Compound & Space group & Method & Remark & Result \\
\hline
NaRa$_{2}$OsO$_{6}$ & P$\bar{3}$m1, trigonal & r2SCAN meta-GGA & the crystal is unstable & O$_{2}$ release energy 5.20 eV per molecule \\
Rb$_{3}$CrO$_{4}$F & I4/mcm, tetragonal & r2SCAN meta-GGA & - & O$_{2}$ release energy 5.57 eV per molecule; mass of O$_{2}$ liberated in step 1 per unit mass of starting material 3.6 % \\
Ra$_{2}$DyBiO$_{6}$ & Fm$\bar{3}$m, cubic & r2SCAN+rVV10 & - & O$_{2}$ release energy 4.85 eV per molecule; mass of O$_{2}$ liberated in step 1 per unit mass of starting material 1.7 % \\